Simulation summary

When PtPd3CuAl3 [P4mm] is calculated with PET-OMat-S (machine-learned potential), the cell volume is 114.8 Å³ and the number of formula units Z is 1.

When YRu2Si2 [I4/mmm] is calculated with LDA, the unit cell volume (Z = 2) is 159.2 Å³.